Crystal  Symmetry  Functional  Result
CaMnBeP2  P3m1, #156  r2SCAN meta-GGA  unit cell volume (Z = 1) 88.80 Å³
TaWV2C4  P3m1, #156  GGA-PBEsol  conventional cell volume 79.64 Å³; number of formula units Z 1